Calculated properties

Formula, Space group, Functional, Remark, Result
Na2TaNbO6, Pm, PBEsol, -, conventional cell volume 123.3 Å³; number of formula units Z 1
tricalcium dinitride, P-3m1, SOGGA, -, volume of the conventional unit cell 84.18 Å³; number of formula units Z 1; volume per atom 16.84 Å³
K3GaTe3, P21/c, r2SCAN+rVV10, -, volume of the conventional unit cell (28 atoms) 1032 Å³
TaW6Ru, P4/mmm, PET-OMat-S (machine-learned potential), -, unit cell volume (8 atoms) 129.1 Å³; volume per atom 16.14 Å³
Ir5Pt, P4/mmm, r2SCAN, -, unit cell volume 86.32 Å³; number of formula units Z 1
BaPdZnSi, R3m, PBEsol, -, "volume of the unit cell (hexagonal axes, 12 atoms) 273.7 Å³"
Ba2Ta3O8, C2/m, PET-OMat-S (machine-learned potential), doubtful: it relaxed to a cell whose proportions differ from the given one's by over 8%, cell volume V 413.1 Å³; number of formula units Z 2
Si7Ge2C2Sn3, Cm, PET-MAD-S 1.6 (machine-learned potential), -, cell volume V 556.8 Å³; number of atoms in the cell 28
KRuO3, R-3m, PBEsol, -, "volume of the conventional unit cell (hexagonal axes, 30 atoms) 422.9 Å³; volume per atom 14.10 Å³"
HfZrBSi, P4/mmm, AM05, -, cell volume V 65.79 Å³; number of atoms in the cell 4; volume per atom 16.45 Å³
Li2RhF, R-3m, PBEsol, -, "conventional cell volume (hexagonal axes, 12 atoms) 124.7 Å³"
Hg2GeSe4, I-4, r2SCAN+rVV10, -, unit-cell volume 369.6 Å³; number of formula units Z 2
Ta2WAlC2, P63/mmc, r2SCAN, -, volume of the unit cell 155.9 Å³; number of formula units Z 2
Al6TcSi16SeO48, P1, r2SCAN+rVV10, -, conventional cell volume (Z = 1) 877.0 Å³
lutetium disilicate, Fd-3m, r2SCAN, -, conventional cell volume 860.4 Å³; number of atoms in the cell 88
Hf6AlSiC4, P-6m2, PBE, -, cell volume V (12 atoms) 179.9 Å³; volume per atom 14.99 Å³
Co2PtNi4, Imm2, PBEsol, -, unit cell volume (Z = 2) 156.6 Å³
ordered Ga1.5Al0.5O3, R3, SevenNet-0 (machine-learned potential), -, "cell volume V (hexagonal axes, 30 atoms) 292.0 Å³"
Ag2AsOF5, Imm2, SevenNet-0+D3(BJ) (machine-learned potential), -, cell volume V 312.6 Å³; number of formula units Z 2
AgAlO2, I-42d, rev-vdW-DF2, -, volume of the unit cell (Z = 4) 204.6 Å³; volume per atom 12.79 Å³
Mg11PtW12O48, P2, r2SCANh, -, volume of the conventional unit cell (Z = 1) 786.2 Å³
ZrTeF2, P4/nmm, r2SCAN, -, volume of the unit cell 146.6 Å³; number of formula units Z 2; volume per atom 18.33 Å³
TaCo2Ag, P4/mmm, MACE-MPA-0 (machine-learned potential), -, unit cell volume (Z = 1) 54.63 Å³
ZnPtO3, R-3, r2SCAN, -, "cell volume (hexagonal axes, 30 atoms) 325.5 Å³"